Computed values

GGA-PBEsol gives Pb5S4Te [Immm] a cell volume of 545.0 Å³ and a number of formula units Z of 2.
r2SCAN meta-GGA gives Mg3Zn2CdO6 [Pm] a cell volume V (12 atoms) of 150.3 Å³.
r2SCAN meta-GGA predicts that Cd2Si2BiAs3 [C2] has a unit cell volume of 417.2 Å³ and a number of atoms in the cell of 16.
Stillinger-Weber (force field) predicts that CdHgTe₂ [P3m1] has a cell volume of 135.4 Å³ and a number of formula units Z of 1.
EAM (force field) gives NiAgCu3 [Cm] a unit-cell volume of 130.5 Å³ and a number of atoms in the cell of 10.
r2SCAN meta-GGA gives MgNiZn₅ [P4/mmm] a unit-cell volume (Z = 1) of 105.9 Å³ and a volume per atom of 15.13 Å³.
r2SCAN meta-GGA predicts that CHfN₃Sc₂Zr [R3m] has a conventional cell volume (hexagonal axes, Z = 3) of 284.4 Å³.
PET-OMAD-S (machine-learned potential) gives Ge₂SiSn [P4̄m2] a cell volume of 98.53 Å³, a number of atoms in the cell of 4 and a volume per atom of 24.63 Å³.
HSE06 hybrid DFT predicts that Pb₃SeSn₂Te₄ [I4mm] has a unit cell volume of 656.8 Å³, a number of formula units Z of 2 and a volume per atom of 32.84 Å³.
HSE06 hybrid DFT predicts that MgO₃Pt [Cmcm] has a volume of the unit cell (20 atoms) of 201.1 Å³.
rVV10 gives C6Al2Cl10N2S4 [P-1] a unit cell volume (24 atoms) of 519.3 Å³.
r2SCAN meta-GGA gives Hg₂Mg₅Rh₄ [I4/mmm] a unit cell volume (Z = 2) of 359.5 Å³.
r2SCAN meta-GGA predicts that O₂Ti [P6₂22] has a unit cell volume (Z = 3) of 177.2 Å³.
GGA-PBEsol gives ErNbO₂ [R3̄m] a cell volume (hexagonal axes) of 141.0 Å³ and a number of atoms in the cell of 12.
r²SCAN+rVV10 gives F₆Na₂Sn [I4/m] a volume of the conventional unit cell (Z = 8) of 1251 Å³.
LAK predicts that CsCl-type BrRb has a unit cell volume (Z = 1) of 69.81 Å³.
r²SCAN+U+rVV10 predicts that Br₅CsMnTl₂ [I4/mcm] has a unit cell volume (36 atoms) of 1201 Å³.
r²SCAN+D3 predicts that B1 FK has a volume of the conventional unit cell (8 atoms) of 147.5 Å³.
BEEF-vdW gives AgAl₃PtRu [Amm2] a volume of the conventional unit cell (Z = 2) of 183.7 Å³ and a volume per atom of 15.31 Å³.
r2SCAN meta-GGA predicts that Mo₂NbO₆ [P4₂/mnm] has a volume of the conventional unit cell of 207.4 Å³ and a number of formula units Z of 2.
CHGNet 0.3.0 (machine-learned potential) predicts that N₂NiOSr₃ [P4/mmm] has a unit cell volume of 128.3 Å³ and a number of formula units Z of 1.
r2SCAN meta-GGA predicts that Sr2HfPbO6 [I4/m] has a volume of the conventional unit cell (20 atoms) of 283.0 Å³.
r²SCAN+rVV10 predicts that CdO₆PbSb₂ [R3] has a unit cell volume (hexagonal axes) of 475.2 Å³ and a number of atoms in the cell of 30.
GGA-PBEsol gives Au₂Sn₂Sr [P1̄] a cell volume (5 atoms) of 124.0 Å³.